Calculated properties

| Crystal | Symmetry | Case | Method | Result |
|---|---|---|---|---|
| hexagonal Sc4GaC2Bi | P-6m2, No. 187 | in the Sc4GaC2Sb lattice | HSE06 | D(E) averaged from about 0.2 eV below to about 0.2 eV above EF 0.214 states/eV per atom; G_Hill 70.40 GPa; VRH Young's modulus 173.7 GPa; elastic constant C11 220.0 GPa; elastic constant C12 73.35 GPa; elastic constant C13 44.92 GPa |
| tetragonal Pd4Ba2As3Sb | P-4m2, No. 115 | - | r2SCAN+SOC | D(E) averaged from about 0.2 eV below to about 0.2 eV above EF 0.559 states/eV per atom |
| tetragonal GaMg3N3 | P4/mmm, No. 123 | - | TASK | D(E) averaged from about 0.2 eV below to about 0.2 eV above EF 0.258 states/eV per atom |
| tetragonal FeRu2Ti3 | P4/mmm, No. 123 | - | OFR2 | D(E) averaged from about 0.2 eV below to about 0.2 eV above EF 0.266 states/eV per atom |
| hexagonal InCu5 | P-62m, No. 189 | - | optB88-vdW | D(E) averaged from about 0.2 eV below to about 0.2 eV above EF 0.320 states/eV per atom |
| tetragonal InPd5Lu4 | P4/mmm, No. 123 | in the Sc4Pd5In lattice | PBEsol | D(E) averaged from about 0.2 eV below to about 0.2 eV above EF 0.537 states/eV per atom; G_Hill 57.26 GPa; VRH Young's modulus 154.7 GPa; elastic constant C11 227.2 GPa; elastic constant C12 142.1 GPa; elastic constant C13 144.0 GPa |
| orthorhombic Ga2Zn3Ni3 | Pmmm, No. 47 | - | SOGGA11 | D(E) averaged from about 0.2 eV below to about 0.2 eV above EF 0.516 states/eV per atom |
| hexagonal Au2ScHgSi2 | P-6m2, No. 187 | - | HLE17 | D(E) averaged from about 0.2 eV below to about 0.2 eV above EF 0.346 states/eV per atom |
| tetragonal PbCo5Ge | P4/mmm, No. 123 | - | PBEsol+SOC | D(E) averaged from about 0.2 eV below to about 0.2 eV above EF 1.687 states/eV per atom; maximum local spin moment 1.385 μ_B; magnitude of the largest atomic orbital magnetic moment 0.086 μ_B |
| orthorhombic MoWTa2As4 | Amm2, No. 38 | - | HSE06 | D(E) averaged from about 0.2 eV below to about 0.2 eV above EF 0.318 states/eV per atom |
| tetragonal Cr2Ta3 | I4/mmm, No. 139 | (001)-plane biaxial strain: +2.4% | PBEsol | D(E) averaged from about 0.2 eV below to about 0.2 eV above EF 1.103 states/eV per atom; strain energy per atom 18.80 meV per atom; avg. in-plane stress (+ = tension) 8.244 GPa |
| hexagonal Co3Ir3W2 | P-6m2, No. 187 | - | r2SCAN | D(E) averaged from about 0.2 eV below to about 0.2 eV above EF 0.465 states/eV per atom; near-EF spin polarization 9.24 %; maximum local spin moment 1.340 μ_B |